First-principles data

Cd₂OS [I4̄2d, #122]
functional: HSE06 with spin-orbit coupling where it matters, averaged at 300 K, over all directions
average hole effective mass (HSE06): 0.99 m_e

spinel CdSc₂Se₄
functional: HSE06 with spin-orbit coupling where it matters, averaged at 300 K, over all directions
average hole effective mass (HSE06): 0.64 m_e